At the r2SCAN meta-GGA level, Sc2HfZn3 (P4/mmm, #123) shows a 400–700 nm absorption cross section per volume of a sphere in water in the small-particle limit of 16 μm²/μm³ and a 700–1350 nm absorption cross section per volume of a sphere in water in the small-particle limit of 5.1 μm²/μm³.

According to r2SCAN meta-GGA, MnFe2ZnN (P4/mmm, #123) has a speed of sound (shear waves, polycrystal) of 2.933 km/s and a θ_D from the mean sound velocity of 435.5 K.

At the PET-OMAD-S (machine-learned potential) level, ordered In0.5Al0.5P0.5As0.5 (Pmm2, #25) (under biaxial strain of +3% in the (001) plane) shows a strain energy of 11.50 meV atom⁻¹ and a ⟨σ_∥⟩ (tension positive) of 2.499 GPa.

At the HSE06 hybrid DFT level, Ca2TiO4 (Pnma, #62) shows an ε_∞ of 3.10, a RI of 1.76, a n_max − n_min of 0.074, a normal-incidence reflectance below the band gap of 0.076 and an electronic part of the polarisability (α_el) of 10.2 Å³ per formula unit.

At the r2SCAN meta-GGA level, ZrCo4Sn (F-43m, #216) shows a size of the spin moment per zirconium atom with spin-orbit interaction included of 0.39 μ_B, a size of the spin moment per cobalt atom with spin-orbit interaction included of 1.74 μ_B and a net μ_spin (SOC) of 6.04 μB per formula unit.

At the r2SCAN meta-GGA level, Ag2SeF6 (P42/mnm, #136) shows an electron density-of-states effective mass of 7.4 m_e, an effective density of states in the conduction band at room temperature of 5.1e+20 per cm³, a spacing of the two lowest CBs of 0.00 eV, a hole effective mass m_p* of 2.7 m_e, a hole density-of-states effective mass of 6.0 m_e and an effective density of states in the valence band at room temperature of 3.7e+20 per cm³.

According to HSE06 with spin–orbit coupling, p-type transport in strontium fluorapatite (Sr5(PO4)3F) (remark: The holes are so heavy that they may hop rather than move in bands, which the calculation assumes) has a Seebeck coefficient α for a doping density of 1e+18/cm³ at 600 K of 814 μV K⁻¹, a Seebeck coefficient α for a doping density of 1e+19/cm³ at 600 K of 616 μV K⁻¹, a Seebeck coefficient α for a doping density of 1e+20/cm³ at 600 K of 417 μV K⁻¹ and a Seebeck coefficient α for a doping density of 1e+21/cm³ at 600 K of 220 μV K⁻¹.

At the r2SCAN meta-GGA level, Pd8AuGe2 (Immm) shows an average Bader charge of Pd of -0.10 e, an average Bader charge of Au of -0.20 e and an average Bader charge of Ge of 0.52 e.